Compound	Symmetry	Case	Theory	Remark	Result	measured
TiWMoC2	R3m	-	r2SCAN	-	D(E) averaged from about 0.2 eV below to about 0.2 eV above EF 0.662 states/eV per atom; polarization-averaged intraband plasma energy 3.940 eV; unscreened plasma energy in the basal plane 3.725 eV; ħω_p,c 4.339 eV; ρ0λ averaged over transport directions 10.35 10⁻¹⁶ Ω m²; resistivity–mean free path product in the basal plane 11.75 10⁻¹⁶ Ω m²	-
AuCu3-type ScIn3	-	-	WC	-	D(E) averaged from about 0.2 eV below to about 0.2 eV above EF 0.485 states/eV per atom	-
vanadium(IV) telluride	-	2D form, two monolayers stacked with a 180° twist, tellurium above vanadium	rev-vdW-DF2	doubtful	D(E) averaged from about 0.2 eV below to about 0.2 eV above EF 0.313 states/eV per atom; spin polarization around the Fermi energy -18.86 %	-
Al	Fm-3m	at 12 GPa	LDA	-	D(E) averaged from about 0.2 eV below to about 0.2 eV above EF 0.352 states/eV per atom; ⟨vF⟩ 14.66 10⁵ m/s; modulus of rigidity (Hill average) 57.88 GPa; modulus of elasticity (Hill average) 152.0 GPa; elastic stiffness c11 199.3 GPa; elastic stiffness c12 103.2 GPa	Al (Fm-3m) at ambient pressure: Young's modulus = 68 GPa (wrought/cast); Al (cubic, Fm-3m) at ambient pressure: C11 = 107 GPa (single crystal, 298 K); Al (fcc, Fm-3m) at ambient pressure: shear modulus = 26 GPa, C12 = 60.9 GPa (single crystal, 298 K)
rock-salt ScN	Fm-3m	-	PBE	-	D(E) averaged from about 0.2 eV below to about 0.2 eV above EF 0.020 states/eV per atom	-
beta′-AgCd	-	-	r2SCAN	-	D(E) averaged from about 0.2 eV below to about 0.2 eV above EF 0.241 states/eV per atom; ⟨vF⟩ 16.16 10⁵ m/s; modulus of rigidity (Hill average) 18.59 GPa; modulus of elasticity (Hill average) 52.10 GPa; elastic stiffness c11 90.64 GPa; elastic stiffness c12 86.25 GPa	-
HfVNbN3	I4mm	-	r2SCAN	-	D(E) averaged from about 0.2 eV below to about 0.2 eV above EF 0.519 states/eV per atom; polarization-averaged intraband plasma energy 6.396 eV; unscreened plasma energy in the basal plane 7.810 eV; ħω_p,c 0.868 eV; ρ0λ averaged over transport directions 7.263 10⁻¹⁶ Ω m²; resistivity–mean free path product in the basal plane 4.872 10⁻¹⁶ Ω m²	-
C15 HfW2	Fd-3m	-1% uniaxial strain along [111]	optB88-vdW	-	D(E) averaged from about 0.2 eV below to about 0.2 eV above EF 0.430 states/eV per atom	-
LiTiTe2	P-3m1, no. 164	-	PBEsol	-	D(E) averaged from about 0.2 eV below to about 0.2 eV above EF 0.573 states/eV per atom; ⟨vF⟩ 3.101 10⁵ m/s; spin polarization around the Fermi energy 15.88 %; largest local magnetic moment (spin contribution) 0.413 Bohr magnetons; polarization-averaged intraband plasma energy 2.778 eV; unscreened plasma energy in the basal plane 3.213 eV	-
ScVSi2	Pmc21, no. 26	-	r2SCAN	-	D(E) averaged from about 0.2 eV below to about 0.2 eV above EF 0.308 states/eV per atom	-
RePt	Pmma, no. 51	-	TPSS	-	D(E) averaged from about 0.2 eV below to about 0.2 eV above EF 0.876 states/eV per atom; ⟨vF⟩ 3.691 10⁵ m/s	-
NbTiMo2	Fm-3m, no. 225	-	PBE	-	D(E) averaged from about 0.2 eV below to about 0.2 eV above EF 1.124 states/eV per atom; ⟨vF⟩ 5.024 10⁵ m/s	-
TiZn3	Fm-3m	-	WC	-	D(E) averaged from about 0.2 eV below to about 0.2 eV above EF 0.469 states/eV per atom; ⟨vF⟩ 3.563 10⁵ m/s	-
hcp cadmium metal	-	P = 2 GPa	PBEsol	-	D(E) averaged from about 0.2 eV below to about 0.2 eV above EF 0.263 states/eV per atom	-
CaZn2Sb2	P-3m1, no. 164	biaxially strained by +2% in the (0001) plane, cell otherwise fixed	r²SCAN+SOC	doubtful	D(E) averaged from about 0.2 eV below to about 0.2 eV above EF 0.028 states/eV per atom	-
AgCuAl	C2/m	+1.5% biaxial strain in the (001) plane	PBEsol	-	D(E) averaged from about 0.2 eV below to about 0.2 eV above EF 0.241 states/eV per atom; half-trace of the in-plane stress tensor (compression negative) 0.611 GPa	-
stannite-type copper manganese tin selenide	-	-	PBE	-	D(E) averaged from about 0.2 eV below to about 0.2 eV above EF 0.190 states/eV per atom; spin polarization around the Fermi energy 9.06 %; largest local magnetic moment (spin contribution) 4.573 Bohr magnetons	-
CsCl-type LaTl	Pm-3m, no. 221	-	vdW-DF	-	D(E) averaged from about 0.2 eV below to about 0.2 eV above EF 0.933 states/eV per atom; ⟨vF⟩ 3.062 10⁵ m/s	-
ordered W0.25Mo0.75	P2/m, no. 10	-	LDA (VWN)	-	D(E) averaged from about 0.2 eV below to about 0.2 eV above EF 0.589 states/eV per atom; ⟨vF⟩ 7.227 10⁵ m/s	-
Au2AlSn	P-6m2, no. 187	uniaxially strained by -2.25% along [0001], zero transverse strain	WC	-	D(E) averaged from about 0.2 eV below to about 0.2 eV above EF 0.284 states/eV per atom; ⟨vF⟩ 10.83 10⁵ m/s	-
B2 ScPt	Pm-3m	-	r2SCAN	-	D(E) averaged from about 0.2 eV below to about 0.2 eV above EF 0.514 states/eV per atom; ⟨vF⟩ 8.490 10⁵ m/s; polarization-averaged intraband plasma energy 7.558 eV; ρ0λ averaged over transport directions 7.381 10⁻¹⁶ Ω m²	-
L12 scandium trialuminide	-	-	r2SCAN	-	D(E) averaged from about 0.2 eV below to about 0.2 eV above EF 0.301 states/eV per atom; ⟨vF⟩ 7.840 10⁵ m/s; polarization-averaged intraband plasma energy 5.924 eV; ρ0λ averaged over transport directions 13.22 10⁻¹⁶ Ω m²	-
AgCuIn	F-43m, no. 216	-	PBE	-	D(E) averaged from about 0.2 eV below to about 0.2 eV above EF 0.395 states/eV per atom; ⟨vF⟩ 11.29 10⁵ m/s	-
Ni3Si	Pm-3m	-	r2SCAN	doubtful: the average over energy may be far from the value at the Fermi level itself, and can even change the other way	D(E) averaged from about 0.2 eV below to about 0.2 eV above EF 0.543 states/eV per atom; ⟨vF⟩ 1.593 10⁵ m/s	-
ordered Nb0.5Ta0.5Mo	Cmmm, no. 65	-	r2SCAN	-	D(E) averaged from about 0.2 eV below to about 0.2 eV above EF 0.662 states/eV per atom; modulus of rigidity (Hill average) 71.93 GPa; modulus of elasticity (Hill average) 195.3 GPa; polarization-averaged intraband plasma energy 7.582 eV; ρ0λ averaged over transport directions 7.005 10⁻¹⁶ Ω m²; VRH Poisson's ratio 0.358	-
Ti2AlB	P63/mmc	-	PBE	-	D(E) averaged from about 0.2 eV below to about 0.2 eV above EF 0.681 states/eV per atom	-
tantalum(IV) selenide	P63/mmc, no. 194	2D form, 4L	PBE	-	D(E) averaged from about 0.2 eV below to about 0.2 eV above EF 0.802 states/eV per atom	-
LuAuGe	P63mc, no. 186	-	PBE	doubtful	D(E) averaged from about 0.2 eV below to about 0.2 eV above EF 0.153 states/eV per atom	-
TiMo2	I4/mmm, no. 139	-	PBE	-	D(E) averaged from about 0.2 eV below to about 0.2 eV above EF 0.807 states/eV per atom; ⟨vF⟩ 4.711 10⁵ m/s; modulus of rigidity (Hill average) 86.64 GPa; modulus of elasticity (Hill average) 226.3 GPa; elastic stiffness c11 381.0 GPa; elastic stiffness c12 98.98 GPa	-
TiRu2Al	Fm-3m	on the lattice of TiNi2Al	LDA	-	D(E) averaged from about 0.2 eV below to about 0.2 eV above EF 0.791 states/eV per atom; ⟨vF⟩ 3.778 10⁵ m/s	-
hcp hafnium metal	P63/mmc, no. 194	biaxially strained by +2% in the (0001) plane, cell otherwise fixed	PBEsol	-	D(E) averaged from about 0.2 eV below to about 0.2 eV above EF 0.791 states/eV per atom; ⟨vF⟩ 4.019 10⁵ m/s; polarization-averaged intraband plasma energy 4.237 eV; unscreened plasma energy in the basal plane 4.226 eV; ħω_p,c 4.260 eV; ρ0λ averaged over transport directions 13.45 10⁻¹⁶ Ω m²	-
Ti2VC3	I4/mmm, no. 139	-	PBEsol	-	D(E) averaged from about 0.2 eV below to about 0.2 eV above EF 0.354 states/eV per atom; modulus of rigidity (Hill average) 203.1 GPa; modulus of elasticity (Hill average) 492.3 GPa; elastic stiffness c11 537.9 GPa; elastic stiffness c12 186.2 GPa; elastic stiffness c13 126.5 GPa	-